Computed values

When the a-La0.6Zn0.4O1.3–GaN interface is calculated with r2SCAN with hybrid band edges (remark: a learned potential made the glass), the valence-band edge of GaN above that of La0.6Zn0.4O1.3 is 0.605 eV.
We ran r2SCAN with HSE06 band edges on N on O's site in SrCa4O5 [C2/m] (site 2c at 0 0 0.5) and found that its N_unpaired (q = +2) is 1, its N_unpaired (q = +1) is 2, its N_unpaired (q = 0) is 1 and its N_unpaired (q = -1) is 0.00.
When Pd5BaSi2 [Immm] is calculated with r²SCAN, the C11 is 143 GPa, the C12 is 79.5 GPa, the C13 is 60.2 GPa, the C22 is 204 GPa, the C23 is 71.5 GPa and the C33 is 118 GPa.
We ran r2SCAN+rVV10 on CrAlBa2Te5 [Cmc2_1] and found that its C44 is 13.7 GPa, its C55 is 30.0 GPa and its C66 is 19.8 GPa.
When CrCu5As [P4/mmm] is calculated with r²SCAN (remark: not the ground state), the DOS within ~0.2 eV of EF is 0.479 states/eV per atom, the spin polarisation in the vicinity of the Fermi level is 6.19 % and the largest local magnetic moment (spin contribution) is 3.335 Bohr magnetons.
When Pt5W [P2/m] is calculated with AM05, the DOS within ~0.4 eV of EF is 0.895 states/eV per atom.
When Zn on Er's site in CsErZnSe3 [Cmcm] is calculated with r2SCAN+rVV10 with HSE06 band edges (remark: 4f levels left out), the (0/-) defect level above the top of the valence band is 0.84 eV and the (0/-) defect level below the bottom of the conduction band is 2.21 eV.
When PtSr2P [Amm2] is calculated with GGA-PBEsol, the lowest ω_opt(Γ) (< 0 if imaginary) is 61.20 cm-1, the EPC constant λ is 0.458 and the electron mean free path at 300 K is 3.904 nm.
When the (110) surface of Zr2AuB2 [Cmmm] (12.2 Å film) is calculated with r²SCAN, the calculated VBM–CBM gap is 0.00 eV.
We ran r2SCAN+rVV10 on Fm-3m Cu(111) on Immm V3B4(001) and found that its separation work is 3.70 J m-2, its smallest cross-interface atomic separation is 2.38 Å and its junction contact potential is 0.91 eV.
We ran r²SCAN on LiScGe [P-62m] and found that its EFG tensor eigenvalue Vzz for Li is 0.04 ×10²¹ V/m², its EFG tensor eigenvalue Vzz for Sc is 3.05 ×10²¹ V/m², its EFG asymmetry parameter η at the Sc site is 0.41, its Sc quadrupolar coupling constant CQ (absolute value) is 16.2 MHz and its highest pure quadrupole resonance frequency of scandium is 3.41 MHz.
We ran r²SCAN on La6Ti4TcSb6SiO36 [P3] (remark: the magnetic order is undecided) and found that its site magnetic moment (max.) is 1.72 Bohr magnetons, its magnetic polarization J is 0.05 T and its energy of the lowest non-ferromagnetic order relative to the ferromagnetic state is 0.0 meV per magnetic atom.
When TiZrCa2Ge2O10 [P-1] is calculated with r²SCAN, the mean atomic volume is 12.7 Å³ per atom.
We ran r2SCAN+rVV10 on Bi2CdEu [I4/mmm] and found that its mean atomic volume is 29.2 Å³ per atom.
When KRbO [F-43m] is calculated with SevenNet-0 (machine-learned potential), the G_VRH is 7.31 GPa, the Young's modulus (Voigt–Reuss–Hill average) is 20.05 GPa, the C11 is 69.70 GPa, the C12 is 4.33 GPa, the C44 is 0.68 GPa and the Poisson's ratio νH in the Hill approximation is 0.372.
We ran GGA-PBEsol on NiPtTi2Ge2 [P-4m2] and found that its lowest ω_opt(Γ) (< 0 if imaginary) is 133.1 cm-1, its isotropic average of the lattice thermal conductivity tensor at 300 K is 15.94 W/m-K, its κL (⊥ c, 300 K) is 16.98 W/m-K, its lattice thermal conductivity in the c direction at 300 K is 13.85 W/m-K and its average lattice thermal conductivity of the isotopically pure crystal at 300 K is 16.75 W/m-K.
We ran r²SCAN on FeSi2 [C2/m] and found that its C46 is 13.7 GPa.
When rhombohedral Bi is calculated with r²SCAN, the shear modulus is 13.9 GPa and the E is 35.9 GPa. Measurements on Bi (R-3m) find a shear modulus of 12 GPa (static) and a Young's modulus of 31.4 GPa (293 K).
We ran r²SCAN on ilmenite-type ZnSnO3 [R-3] and found that its static dielectric constant ε0 is 13.8.
When Tl2PbSiTe4 [I-42m] is calculated with r2SCAN+rVV10, the mean atomic volume is 33.1 Å³ per atom.
When Mn2NbSi [Fm-3m] (double counting: fixed, bands: r2scan, kelvin: 600) is calculated with r2SCAN+DMFT at 600 K with a fixed double counting, paramagnetic, the band gap of the paramagnetic state from DMFT is 0.0 eV, the DMFT quasiparticle mass enhancement m*/mb is 1.46, the Sommerfeld coefficient γ per formula unit from DMFT is 16.8 mJ/(mol K²), the largest PM-state long-lived site magnetic moment along one axis calculated with DMFT is 0.41 Bohr magnetons and the largest instantaneous local magnetic moment along one axis from DMFT is 1.82 Bohr magnetons.
We ran LDA on MgMnSe2 [P4/mmm] (remark: not the ground state) and found that its mean atomic volume is 18.4 Å³ per atom.
When Sm(NO3)3·6H2O [P-1] is calculated with r2SCAN+rVV10 (remark: 4f levels left out), the energy above the hull (EAH) is 0.0 meV per atom and the crystal density is 2.52 g/cc. In experiments on it, the density is 2.38 g/cm³.
We ran r²SCAN on CuPtPdMg3Y3 [P-6] and found that its hyperbolic bandwidth is 0.00 eV and its average imaginary part of the interband relative permittivity (800–2500 nm) is 42.
When HgN2F2 [C2/m] is calculated with r2SCAN+rVV10, the in-plane effective electron mass m*e,∥ is 0.66 m_e, the electron effective mass for density of states calculations is 1.4 m_e, the CB effective density of states at 300 K is 4.2e+19 cm⁻³, the energy distance from the lowest conduction band to the next is 3.01 eV, the effective hole mass is 3.2 m_e and the in-plane hole effective mass m*h,∥ is 2.2 m_e.
We ran r²SCAN on a free-standing 2D crystal of Sn2Ti2ZrSe10 and found that its electron affinity is 5.43 eV.
When ScYB4 [P6/mmm] is calculated with r²SCAN, the C11 is 434 GPa, the C12 is 40.4 GPa, the C13 is 74.1 GPa, the C33 is 374 GPa and the C44 is 176 GPa.
When Al on the Zn site (Al_Zn) in Zn2GeSiN4 [I-4] (2a position, fractional coordinates 0, 0, 0, equilibrated with the crystal's decomposition phases) is calculated with r2SCAN with HSE06 band edges, the defect formation energy at mid-gap is 0.05 eV.
When W3Ta2 [P4/mmm] is calculated with r²SCAN, the average imaginary part of the interband relative permittivity (800–2500 nm) is 27.
We ran r2SCAN with spin–orbit coupling on VP2 [C2/m] (remark: The undoped crystal's own electrons and holes change the coefficient by 10 μV/K or more up to 10²¹ per cm³ at 300 K, up to 10²¹ at 600 K and up to 10²¹ at 900 K, and the second set's often at heavier doping and lower temperature too. Those values, of which some even have their sign reversed, hang on the overlap, and on giving electrons and holes the same relaxation time. r2SCAN can close a real gap. HSE06 gives these bands no gap) and found that its undoped electrical conductivity over relaxation time along the best-conducting direction at 300 K is 54 ×10¹⁸ per Ω m s, its undoped electrical conductivity over relaxation time along the best-conducting direction at 600 K is 63 ×10¹⁸ per Ω m s, its undoped electrical conductivity over relaxation time along the best-conducting direction at 900 K is 72 ×10¹⁸ per Ω m s, its electrical conductivity divided by relaxation time (undoped, second-best conducting axis, 300 K) is 18 ×10¹⁸ per Ω m s, its electrical conductivity divided by relaxation time (undoped, second-best conducting axis, 600 K) is 25 ×10¹⁸ per Ω m s and its electrical conductivity divided by relaxation time (undoped, second-best conducting axis, 900 K) is 33 ×10¹⁸ per Ω m s.
When ZnMgTe2 [P-4m2] is calculated with r2SCAN+rVV10, the energy above the hull (EAH) is 21 meV per atom, the cohesive energy of the solid is 2.89 eV per atom, the crystal density is 4.66 g/cc and the formation energy E_f calculated with spin–orbit coupling (SOC) is -0.751 eV per atom.
When GaAl4NPAs3 [Cm] is calculated with GFN1-xTB (tight binding), the lowest ω_opt(Γ) (< 0 if imaginary) is 53.72 cm-1.